## PbSb2S2Te2 (R-3m)
r2SCAN+rVV10+SOC results
unit cell volume (hexagonal axes, 21 atoms): 605.2 Å³

## layered perovskite strontium pyroniobate (Cmc21)
r2SCAN+rVV10 results
unit cell volume: 602.2 Å³
number of formula units Z: 4

## Ti3TaW4 (Cmm2)
DFT (r2SCAN) results
unit cell volume (16 atoms): 260.6 Å³

## CdHgZn5Se7 (R3m)
Stillinger-Weber (force field) results
unit cell volume (hexagonal axes, Z = 3): 1014 Å³